GaAlP2 (R3m) by PBE+D3(BJ) => volume of the unit cell (hexagonal axes) 246.0 Å³, number of formula units Z 3
PtV3N (C2/m) by DFT (PBEsol) => volume of the unit cell (20 atoms) 233.7 Å³
In2ThF6 (P-62m) by hybrid DFT (HSE06) => volume of the unit cell (9 atoms) 160.0 Å³
Mg5S3SeTe (Imm2) by DFT-LDA => volume of the unit cell 499.7 Å³, number of formula units Z 2, volume per atom 24.98 Å³
Zn3S2Te (P63mc) by AM05 => volume of the unit cell 271.7 Å³, number of atoms in the cell 12
GaCoY2C (P4/mmm) by DFT (r2SCAN) => volume of the unit cell (5 atoms) 91.70 Å³
Pt4ZnCuAl2 (Cmmm) by DFT (PBEsol) => volume of the unit cell (16 atoms) 221.3 Å³
Ir7Ni (Fm-3m) by MS0 => volume of the unit cell 431.8 Å³, number of atoms in the cell 32